First-principles data

Compound, Space group, Method, Remark, Result
EuPSe3, "P21/c, No. 14", r²SCAN, -, magnetic moment per formula unit 7.0 μB
As2Fe42Si13W, "I4mm, No. 107", r²SCAN, the magnetic order is undecided, net magnetic moment 92.18 μB/formula unit
CeSF, P4/nmm, r²SCAN, -, magnetic moment 1.00 μB/formula unit
cesium mercury platinum chloride (Cs2HgPtCl6), "I4/mmm, No. 139", r²SCAN, -, magnetic moment 0.00 μB/formula unit
AsCd2FSe4, "P21/m, No. 11", r2SCAN+rVV10, -, magnetic moment 0.00 μB per formula unit
calcium chromium oxide (Ca6Cr2O), "Fm-3m, No. 225", HISS, not the ground state, net magnetic moment 10.23 μB per formula unit
NbW3 intermetallic, "Cmcm, No. 63", r²SCAN, -, net magnetic moment 0.00 μB/formula unit
barium iron niobate, "Fm-3m, No. 225", PBEsol, not the ground state, magnetic moment per formula unit 4.94 μB